{"formula": "NiAuAl4", "sg": "P4/mmm, No. 123", "xc": "r²SCAN", "second-order elastic constant C11 [GPa]": 180, "second-order elastic constant C12 [GPa]": 76.9, "second-order elastic constant C13 [GPa]": 95.5, "second-order elastic constant C33 [GPa]": 170, "second-order elastic constant C44 [GPa]": 64.2, "second-order elastic constant C66 [GPa]": 54.9}
{"formula": "C24H27N3O8SZn", "sg": "P1", "xc": "r2SCAN+rVV10", "second-order elastic constant C44 [GPa]": 19.0, "second-order elastic constant C55 [GPa]": 7.6, "second-order elastic constant C66 [GPa]": 9.0, "second-order elastic constant C14 [GPa]": 0.7, "second-order elastic constant C15 [GPa]": 0.7, "second-order elastic constant C16 [GPa]": 2.4}
{"formula": "Pd5SbP", "sg": "P4/mmm, No. 123", "xc": "r²SCAN", "second-order elastic constant C11 [GPa]": 215, "second-order elastic constant C12 [GPa]": 162, "second-order elastic constant C13 [GPa]": 125, "second-order elastic constant C33 [GPa]": 217, "second-order elastic constant C44 [GPa]": 35.0, "second-order elastic constant C66 [GPa]": 44.0}
{"formula": "HfZrC", "sg": "C2/m, No. 12", "xc": "r²SCAN", "second-order elastic constant C46 [GPa]": 14.2}
{"formula": "C4H10I3NOPb", "sg": "P212121", "xc": "r2SCAN+rVV10", "second-order elastic constant C11 [GPa]": 27.2, "second-order elastic constant C12 [GPa]": 6.2, "second-order elastic constant C13 [GPa]": 10.0, "second-order elastic constant C22 [GPa]": 25.6, "second-order elastic constant C23 [GPa]": 6.6, "second-order elastic constant C33 [GPa]": 16.7}
{"formula": "RbLa2C6O6N6Cl", "sg": "P6_3/m, No. 176", "xc": "r²SCAN", "second-order elastic constant C11 [GPa]": 166, "second-order elastic constant C12 [GPa]": 60.8, "second-order elastic constant C13 [GPa]": 25.0, "second-order elastic constant C33 [GPa]": 60.7, "second-order elastic constant C44 [GPa]": 10.5}
{"formula": "AuIrS4", "sg": "P2/m", "xc": "r²SCAN", "second-order elastic constant C46 [GPa]": -11.4}
{"formula": "Y2Ni4Ge3Sb", "sg": "P-4m2", "xc": "r²SCAN", "second-order elastic constant C11 [GPa]": 185, "second-order elastic constant C12 [GPa]": 81.6, "second-order elastic constant C13 [GPa]": 103, "second-order elastic constant C33 [GPa]": 179, "second-order elastic constant C44 [GPa]": 47.9, "second-order elastic constant C66 [GPa]": 45.4}
{"formula": "SrMn(AsO4)2", "sg": "C2/m, No. 12", "xc": "r2SCAN+U", "second-order elastic constant C11 [GPa]": 113, "second-order elastic constant C12 [GPa]": 51.0, "second-order elastic constant C13 [GPa]": 29.0, "second-order elastic constant C22 [GPa]": 225, "second-order elastic constant C23 [GPa]": 52.3, "second-order elastic constant C33 [GPa]": 115}
{"formula": "CoRhP", "sg": "F-43m, No. 216", "xc": "r²SCAN", "second-order elastic constant C11 [GPa]": 471, "second-order elastic constant C12 [GPa]": 127, "second-order elastic constant C44 [GPa]": 62.3}
{"formula": "HfMoSi", "sg": "Pnma", "xc": "r²SCAN", "second-order elastic constant C11 [GPa]": 335, "second-order elastic constant C12 [GPa]": 166, "second-order elastic constant C13 [GPa]": 101, "second-order elastic constant C22 [GPa]": 273, "second-order elastic constant C23 [GPa]": 126, "second-order elastic constant C33 [GPa]": 383}
{"formula": "Ca2ScZrO6", "sg": "P2_1/c, No. 14", "xc": "r²SCAN", "second-order elastic constant C46 [GPa]": 0.9}
{"formula": "CrP4", "sg": "C2/m, No. 12", "xc": "r²SCAN", "second-order elastic constant C11 [GPa]": 287, "second-order elastic constant C12 [GPa]": 38.9, "second-order elastic constant C13 [GPa]": 58.4, "second-order elastic constant C22 [GPa]": 134, "second-order elastic constant C23 [GPa]": 69.0, "second-order elastic constant C33 [GPa]": 205}
{"formula": "SrCa2Pd", "sg": "Cmcm, No. 63", "xc": "r²SCAN", "second-order elastic constant C11 [GPa]": 45.7, "second-order elastic constant C12 [GPa]": 21.9, "second-order elastic constant C13 [GPa]": 21.4, "second-order elastic constant C22 [GPa]": 28.9, "second-order elastic constant C23 [GPa]": 13.4, "second-order elastic constant C33 [GPa]": 34.6}
{"formula": "CdCl2-type CdBr2", "sg": "R-3m", "xc": "r2SCAN+rVV10", "second-order elastic constant C11 [GPa]": 52.9, "second-order elastic constant C12 [GPa]": 19.9, "second-order elastic constant C13 [GPa]": 10.5, "second-order elastic constant C33 [GPa]": 24.3, "second-order elastic constant C44 [GPa]": 6.5, "second-order elastic constant C14 [GPa]": -1.7}
{"formula": "MgZrAu2", "sg": "Fm-3m, No. 225", "xc": "r²SCAN", "second-order elastic constant C11 [GPa]": 156, "second-order elastic constant C12 [GPa]": 113, "second-order elastic constant C44 [GPa]": 50.8}
{"formula": "AlPSe", "sg": "C2/m, No. 12", "xc": "r2SCAN+rVV10", "second-order elastic constant C44 [GPa]": 29.1, "second-order elastic constant C55 [GPa]": 16.8, "second-order elastic constant C66 [GPa]": 12.4, "second-order elastic constant C15 [GPa]": -0.3, "second-order elastic constant C25 [GPa]": -1.2, "second-order elastic constant C35 [GPa]": -18.8}
{"formula": "Co3Ir", "sg": "Pmmn, No. 59", "xc": "r²SCAN", "second-order elastic constant C11 [GPa]": 420, "second-order elastic constant C12 [GPa]": 135, "second-order elastic constant C13 [GPa]": 159, "second-order elastic constant C22 [GPa]": 360, "second-order elastic constant C23 [GPa]": 218, "second-order elastic constant C33 [GPa]": 386}
{"formula": "RbAuPo", "sg": "Pmma, No. 51", "xc": "r2SCAN+rVV10", "second-order elastic constant C11 [GPa]": 37.2, "second-order elastic constant C12 [GPa]": 11.3, "second-order elastic constant C13 [GPa]": 20.2, "second-order elastic constant C22 [GPa]": 26.6, "second-order elastic constant C23 [GPa]": 7.9, "second-order elastic constant C33 [GPa]": 32.1}
{"formula": "YPtGa4", "sg": "Cmcm, No. 63", "xc": "r²SCAN", "second-order elastic constant C11 [GPa]": 164, "second-order elastic constant C12 [GPa]": 60.2, "second-order elastic constant C13 [GPa]": 92.0, "second-order elastic constant C22 [GPa]": 206, "second-order elastic constant C23 [GPa]": 56.3, "second-order elastic constant C33 [GPa]": 134}
{"formula": "MgCdGe2P4", "sg": "I-4", "xc": "r²SCAN", "second-order elastic constant C11 [GPa]": 112, "second-order elastic constant C12 [GPa]": 53.2, "second-order elastic constant C13 [GPa]": 58.3, "second-order elastic constant C33 [GPa]": 94.1, "second-order elastic constant C44 [GPa]": 50.8, "second-order elastic constant C66 [GPa]": 46.2}
{"formula": "Ga4SnO7", "sg": "Pmn2_1, No. 31", "xc": "r²SCAN", "second-order elastic constant C44 [GPa]": 14.3, "second-order elastic constant C55 [GPa]": 20.5, "second-order elastic constant C66 [GPa]": 33.3}
{"formula": "Rb2CuVS4", "sg": "Fddd", "xc": "r2SCAN+rVV10", "second-order elastic constant C44 [GPa]": 5.8, "second-order elastic constant C55 [GPa]": 5.1, "second-order elastic constant C66 [GPa]": 21.1}
{"formula": "Sc3CrMn8", "sg": "P1, No. 1", "xc": "r²SCAN", "second-order elastic constant C11 [GPa]": 124, "second-order elastic constant C12 [GPa]": 31.1, "second-order elastic constant C13 [GPa]": 27.4, "second-order elastic constant C22 [GPa]": 143, "second-order elastic constant C23 [GPa]": 16.7, "second-order elastic constant C33 [GPa]": 143}
{"formula": "SmCu4Ag", "sg": "F-43m, No. 216", "xc": "r²SCAN", "second-order elastic constant C11 [GPa]": 174, "second-order elastic constant C12 [GPa]": 86.9, "second-order elastic constant C44 [GPa]": 36.7}
{"formula": "Pd7InS2", "sg": "I4/mmm, No. 139", "xc": "r²SCAN", "second-order elastic constant C11 [GPa]": 188, "second-order elastic constant C12 [GPa]": 131, "second-order elastic constant C13 [GPa]": 128, "second-order elastic constant C33 [GPa]": 184, "second-order elastic constant C44 [GPa]": 35.2, "second-order elastic constant C66 [GPa]": 47.2}
{"formula": "Y2Cu4GaAl3", "sg": "P-4m2, No. 115", "xc": "r²SCAN", "second-order elastic constant C11 [GPa]": 167, "second-order elastic constant C12 [GPa]": 52.4, "second-order elastic constant C13 [GPa]": 82.6, "second-order elastic constant C33 [GPa]": 145, "second-order elastic constant C44 [GPa]": 40.1, "second-order elastic constant C66 [GPa]": 43.8}
{"formula": "perovskite LuGaO3", "sg": "Pnma", "xc": "r²SCAN", "second-order elastic constant C11 [GPa]": 358, "second-order elastic constant C12 [GPa]": 163, "second-order elastic constant C13 [GPa]": 146, "second-order elastic constant C22 [GPa]": 287, "second-order elastic constant C23 [GPa]": 140, "second-order elastic constant C33 [GPa]": 338}
{"formula": "Na2HgPb", "sg": "Cmcm", "xc": "r²SCAN", "second-order elastic constant C11 [GPa]": 38.9, "second-order elastic constant C12 [GPa]": 7.8, "second-order elastic constant C13 [GPa]": 6.2, "second-order elastic constant C22 [GPa]": 34.6, "second-order elastic constant C23 [GPa]": 15.1, "second-order elastic constant C33 [GPa]": 35.1}
{"formula": "C20H24CoN14O4", "sg": "P-1, No. 2", "xc": "r2SCAN+rVV10", "second-order elastic constant C11 [GPa]": 33.9, "second-order elastic constant C12 [GPa]": 16.1, "second-order elastic constant C13 [GPa]": 23.7, "second-order elastic constant C22 [GPa]": 20.8, "second-order elastic constant C23 [GPa]": 18.4, "second-order elastic constant C33 [GPa]": 40.4}
{"formula": "La6SbSe5", "sg": "C2/m, No. 12", "xc": "r2SCAN+rVV10", "second-order elastic constant C11 [GPa]": 118, "second-order elastic constant C12 [GPa]": 38.8, "second-order elastic constant C13 [GPa]": 57.9, "second-order elastic constant C22 [GPa]": 119, "second-order elastic constant C23 [GPa]": 58.1, "second-order elastic constant C33 [GPa]": 99.3}
{"formula": "MoNF3", "sg": "P-1, No. 2", "xc": "r2SCAN+rVV10", "second-order elastic constant C45 [GPa]": 1.5, "second-order elastic constant C46 [GPa]": -2.6, "second-order elastic constant C56 [GPa]": -1.9}